First-principles data

At the r2SCAN meta-GGA level, K1 S1 Sc1 Se1 [R3m] shows an isochoric heat capacity (50 K) of 26.0 J/(mol K), an isochoric heat capacity (100 K) of 62.0 J/(mol K), an isochoric heat capacity (200 K) of 87.2 J/(mol K), an isochoric heat capacity (298 K) of 93.6 J/(mol K), an isochoric heat capacity (600 K) of 98.4 J/(mol K) and an isochoric heat capacity (1000 K) of 99.2 J/(mol K). According to r2SCAN meta-GGA, La2Ir4InGa3 [P-4m2] has an energy above hull of 25 meV/atom, a cohesive energy of 5.48 eV/atom, a states at Fermi level of 0.39 per eV per atom, an unenhanced Sommerfeld coefficient of 9.3 mJ/(mol K²), a density of 11.58 g/cm³ and a formation energy with spin-orbit coupling of -0.736 eV/atom. At the r2SCAN meta-GGA level, Au9In4 shows a volume change on forming from the elements of -6.54 %, a heat of formation of -188.4 kJ/mol, an energy above competing phases of 29.0 kJ/mol, a Young's modulus of 58.100 GPa, a bulk modulus of 112.6 GPa and a shear modulus of 20.6 GPa. According to PBEsol+DMFT, Co1 Cu8 Pt4 Rh1 [P2/m] has an electronic heat capacity coefficient γ of 82.80 mJ/(mol K²). At the PBEsol+DMFT level, Pd3RhNi4As2P2 [I4mm] shows an electronic heat capacity coefficient γ of 18.18 mJ/(mol K²). According to r2SCAN meta-GGA, Ca2NCl [R-3m] has an isochoric heat capacity (50 K) of 14.0 J/(mol K), an isochoric heat capacity (100 K) of 46.0 J/(mol K), an isochoric heat capacity (200 K) of 77.2 J/(mol K), an isochoric heat capacity (298 K) of 88.0 J/(mol K), an isochoric heat capacity (600 K) of 96.8 J/(mol K) and an isochoric heat capacity (1000 K) of 98.8 J/(mol K). According to PBEsol+DMFT, Al3 Ni1 Pt2 [P-4m2] has an electronic heat capacity coefficient γ of 8.892 mJ/(mol K²). At the PBEsol+DMFT level, Au3 Ti1 Zn2(1 1 0) [P4/mmm] (4.3 Å thin film) shows an electronic heat capacity coefficient γ of 26.058 mJ/(mol K²). According to PBEsol+DMFT, Nb1 Ta2 W13 [Amm2] has an electronic heat capacity coefficient γ of 13.18 mJ/(mol K²). According to DFT (PBEsol), B5 N3 P2 [Imm2] has a lowest optical phonon at the zone centre (negative if imaginary) of 271.6 cm⁻¹, a mean linear thermal expansion coefficient at 300 K of 2.874 10⁻⁶/K, a mean Grüneisen parameter at 300 K of 0.856, a heat capacity at constant pressure at 300 K of 119.0 J/(mol K) and an entropy at 298.15 K of 67.43 J/(mol K). According to r²SCAN with the coupling to phonons, Pd2Si [I4/mmm] has a Sommerfeld coefficient γ in r2SCAN, with any correction for spin-orbit coupling of 2.86 mJ/(mol K²). Measurements on Pd2Si (P-62m) find a Sommerfeld coefficient of 1.659 mJ/(mol K²) (low-temperature specific heat). At the PBEsol, harmonic level, Na4 O1 Pd2 [P4/nmm] shows a ratio of the lowest phonon gap's upper edge to its lower (1 if there is no gap) by PBEsol of 1, a zero-point energy by PBEsol of 32.3 meV per atom and a vibrational entropy at 298 K by PBEsol of 233.8 J/(mol K). At the r2SCAN meta-GGA level, Ag1 Ti1 Zn1 [P4/nmm] shows an energy above hull of 68 meV/atom, a cohesive energy of 3.12 eV/atom, a states at Fermi level of 0.40 per eV per atom, an unenhanced Sommerfeld coefficient of 2.82 mJ/(mol K²) and a density of 7.58 g/cm³. At the PBEsol+DMFT level, Fe1 Hf2 V3 [R-3m] shows an electronic heat capacity coefficient γ of 16.224 mJ/(mol K²). At the r2SCAN meta-GGA level, Ir3 W1 [Pm-3m] shows a lowest optical phonon at the zone centre (negative if imaginary) of 103.6 cm⁻¹, a mean linear thermal expansion coefficient at 300 K of 6.850 10⁻⁶/K, a mean Grüneisen parameter at 300 K of 2.777, a heat capacity at constant pressure at 300 K of 99.60 J/(mol K) and an entropy at 298.15 K of 146.60 J/(mol K). According to PBEsol+DMFT, Co4 Hf5 Mo1 [P4/mmm] has an electronic heat capacity coefficient γ of 43.46 mJ/(mol K²).